With PET-OMat-S (machine-learned potential), we obtain for TaVMoIr [F-43m] a softest optical mode frequency at q = 0 (negative if unstable) of 139.6 cm⁻¹.

Calculations on Cs2I4InLi [No. 10] with PBEsol yield a softest optical mode frequency at q = 0 (negative if unstable) of -85.52 cm⁻¹, a mean electronic dielectric constant ε∞ of 3.992 and a static refractive index n(0) averaged over directions of 1.998.

Calculations on S3Sn2Te3Zr [No. 156] with r2SCAN+rVV10 yield a softest optical mode frequency at q = 0 (negative if unstable) of 16.53 cm⁻¹.

With PBEsol, we obtain for BaLiSr [No. 107] a softest optical mode frequency at q = 0 (negative if unstable) of 60.50 cm⁻¹, a phonon-limited basal-plane resistivity at room temperature of 41.56 micro-ohm cm, an e-ph resistivity at room temperature (I ∥ c) of 77.01 micro-ohm cm, an electron-phonon coupling parameter of 0.313 and an electron mean free path (EMFP) at room temperature of 5.685 nm.

With r2SCAN+rVV10, we obtain for F4MoN2 [No. 2] (-0.8% strain applied along the [100] axis) a softest optical mode frequency at q = 0 (negative if unstable) of 33.26 cm⁻¹.

With r2SCAN, we obtain for As2O8SrZr [No. 12] a softest optical mode frequency at q = 0 (negative if unstable) of -41.21 cm⁻¹, a mean electronic dielectric constant ε∞ of 3.118 and a static refractive index n(0) averaged over directions of 1.766.

Calculations on Cu2SnTe3 [No. 44] (biaxial ε∥ = +1.6%, (001) plane) with r2SCAN yield a softest optical mode frequency at q = 0 (negative if unstable) of 48.14 cm⁻¹.

With CHGNet 0.3.0 (machine-learned potential), we obtain for CuMoNiTi3 [No. 139] (biaxial ε∥ = +2%, (110) plane) a softest optical mode frequency at q = 0 (negative if unstable) of -42.98 cm⁻¹.

Calculations on lithium niobite (LiNbO2) (biaxial ε∥ = -1%, (10-10) plane) with HISS yield a softest optical mode frequency at q = 0 (negative if unstable) of 74.44 cm⁻¹.

Calculations on SnS2 [R-3m] (+1.6% biaxial strain in the (0001) plane) with PET-MAD-S 1.6+D3(BJ) (machine-learned potential) yield a softest optical mode frequency at q = 0 (negative if unstable) of 25.24 cm⁻¹.

Calculations on Rb2S2Te [No. 36] (biaxial ε∥ = +1%, (001) plane) with r2SCAN yield a softest optical mode frequency at q = 0 (negative if unstable) of 42.26 cm⁻¹, a mean electronic dielectric constant ε∞ of 4.612 and a static refractive index n(0) averaged over directions of 2.148.

Calculations on AlBaCuPd [No. 160] with PBEsol yield a softest optical mode frequency at q = 0 (negative if unstable) of 46.97 cm⁻¹.